According to r2SCAN+U, monoclinic Al4 Mn13 O28 Sb2 Si2 [C2/m] has a volume of the conventional unit cell of 1143 Å³ and a number of atoms in the cell of 98.
According to BEEF-vdW, L10 NiZn [P4/mmm] has a cell volume V of 24.68 Å³ and a number of atoms in the cell of 2.
According to DFT (PBEsol), rhombohedral As1 C2 O1 Zr4 [R-3m] has a unit cell volume (hexagonal axes) of 338.7 Å³, a number of atoms in the cell of 24 and a volume per atom of 14.11 Å³.
According to r2SCAN meta-GGA, tetragonal Hf1 Nb4 Ti1 [P4/mmm] has a unit cell volume of 111.4 Å³ and a number of formula units Z of 1.
According to r2SCAN meta-GGA, tetragonal Co2 Cr1 N1 Zn1 [P4/mmm] has a unit cell volume of 53.40 Å³, a number of atoms in the cell of 5 and a volume per atom of 10.68 Å³.
According to SevenNet-l3i5 (machine-learned potential), Pt3Ag5 [Cmmm] has a unit cell volume (16 atoms) of 273.1 Å³.
According to r2SCANh, tetragonal Li5 O4 Tl1 [I-42m] has a volume of the unit cell (20 atoms) of 207.6 Å³ and a volume per atom of 10.38 Å³.
According to r2SCAN+rVV10, orthorhombic Ag1 F5 Te1 [Pnma] has a unit-cell volume of 397.9 Å³ and a number of formula units Z of 4.
At the r2SCAN meta-GGA level, tetragonal Co8 La1 Ni1 Si4 [I4/mcm] shows a unit cell volume (Z = 4) of 692.7 Å³.
According to revPBE, monoclinic tellurium tetrachloride (TeCl4) [C2/c] (remark: it relaxed far from the starting structure) has a cell volume of 4370 Å³ and a number of formula units Z of 16.
At the DFT (PBE) level, InGa2Sb3 [P3m1] shows a volume of the unit cell of 193.0 Å³ and a number of atoms in the cell of 6.
According to BEEF-vdW, monoclinic As2 C2 F12 N2 Te4 [P2_1/c] has a unit cell volume (Z = 2) of 903.0 Å³.
According to DFT (PBEsol), In2AlPSb2 [P3m1] has a unit cell volume (6 atoms) of 177.3 Å³.
At the SCAN+rVV10 level, tetragonal Cu2 O4 Sr1 [I4_1/a] shows a cell volume of 332.7 Å³ and a number of formula units Z of 4.
At the r2SCAN+D4 level, trigonal C1 F2 Tb2 [P-3m1] shows a cell volume (Z = 1) of 73.95 Å³.
At the r2SCAN meta-GGA level, hexagonal Al1 Ga1 Zn2 Zr2 [P-6m2] shows a volume of the unit cell of 103.5 Å³ and a number of formula units Z of 1.
At the optB86b-vdW level, Tl2TeO3 [C2] shows a unit cell volume (24 atoms) of 522.7 Å³.
At the DFT-LDA level, hexagonal cadmium telluride shows a volume of the conventional unit cell (4 atoms) of 132.6 Å³.
According to r2SCAN meta-GGA, Pt3Ga5Sn [P3m1] has a unit cell volume of 164.7 Å³, a number of atoms in the cell of 9 and a volume per atom of 18.30 Å³.
According to rMS-RPBEl, trigonal Al6 C1 N5 Ti12 [P-31m] has a unit cell volume of 321.3 Å³, a number of atoms in the cell of 24 and a volume per atom of 13.39 Å³.
At the r2SCAN+rVV10 level, monoclinic Mn1 Rh3 Sb4 [C2/m] shows a unit cell volume (16 atoms) of 311.4 Å³ and a volume per atom of 19.46 Å³.
At the DFT-LDA level, rhombohedral P1 Rb1 Sn1 [R3m] shows a unit cell volume (hexagonal axes) of 266.8 Å³, a number of atoms in the cell of 9 and a volume per atom of 29.64 Å³.
At the BEEF-vdW level, PtSn4 [P3121] shows a unit cell volume (Z = 3) of 385.5 Å³.
According to r2SCAN meta-GGA, orthorhombic indium monotelluride (InTe) [Pnnm] has a volume of the conventional unit cell (Z = 4) of 266.2 Å³.